DFT results

## Mg2Ni3Zn in P63/mmc
DFT (r2SCAN) results
unit-cell volume: 160.6 Å³
number of formula units Z: 2
volume per atom: 13.38 Å³

## Sb3GaS4Te2 in Cm
DFT (r2SCAN) results
unit-cell volume (Z = 2): 681.5 Å³
volume per atom: 34.07 Å³